Computed values

Sr2AgSi in R3m by r2SCAN+rVV10 → magnetic moment 0.17 μB per atom
monoclinic dibarium magnesium disilicate, Al incorporated on the Mg sublattice by r2SCAN with HSE06 band edges → zero phonon line (hole capture at charge 0) 5.70 eV, relaxation energy (hole capture at charge 0) 0.78 eV, mean phonon energy (hole capture at charge 0) 68 meV, lower bound on the Huang Rhys factor (hole capture at charge 0) 11.5, classical barrier to nonradiative capture (hole capture at charge 0) 7.71 eV, emission peak if radiative (hole capture at charge 0) 4.92 eV
Ag2HgGeS4 in I-42m by DFT (PBEsol) → elastic constant C44 23.81 GPa, highest zone-centre vibration of the computed cell 363.0 cm⁻¹, Poisson's ratio (Hill average) 0.378, longitudinal speed of sound in a polycrystal 3.947 km/s, transverse speed of sound in a polycrystal 1.747 km/s, elastic Debye temperature 208.1 K
MoO2 (molybdenum(IV) oxide) in I4/m by r2SCAN+U → bulk modulus 131 GPa
Eu2ZnNiO6 in P2_1/c by hybrid DFT (HSE06) → calculated least direct gap 2.77 eV
cubic GaAs(110)/rhombohedral CaPtF6(01-12) by r2SCAN+rVV10 → work of separation 0.46 J/m², shortest distance across 2.07 Å, interface dipole 0.02 eV
SrHo2S4 in Pnma by DFT (r2SCAN) → mean Bader basin volume (Sr) 18.8 Å³, mean Bader basin volume (Ho) 15.2 Å³, mean Bader basin volume (S) 30.1 Å³
W2MoSe6 in P3m1 by r2SCAN+rVV10 → nearest neighbours (Mo–Se) 2.53 Å, nearest neighbours (W–Se) 2.53 Å
CaSnAs2O8 in C2/m by DFT (r2SCAN) → lattice constant a 8.117 Å, lattice constant b 5.556 Å, lattice constant c 7.241 Å, density 4.442 g/cm³, mean distance to the nearest neighbour 1.771 Å, β of the conventional cell 91.54 °
Pd3Cd(001) slab in I4/mmm by DFT (r2SCAN) → surface energy 1.51 J/m²
Co3Pt7 in C2/m by DFT (r2SCAN) → spin polarisation of current 23 %
Al2S3 (dialuminum trisulfide) in R-3c by DFT (r2SCAN) → energy above hull 38 meV/atom, cohesive energy 4.42 eV/atom, density 2.89 g/cm³; vs measured: density = 2.36 g/cm³ (γ); Al2S3 (P61): cohesive energy = 4.59 eV per atom (heats of formation)